DFT results

hexagonal Nb<sub>4</sub>SiC<sub>2</sub>P (P-6m2) by r²SCAN => energy above the hull (EAH) 42 meV per atom, atomization energy per atom 6.87 eV per atom, electronic density of states at the Fermi level N(E<sub>F</sub>) 0.32 per eV per atom, unrenormalized Sommerfeld coefficient γ<sub>0</sub> 6.08 mJ/(mol K²), calculated density 6.84 g/cm^3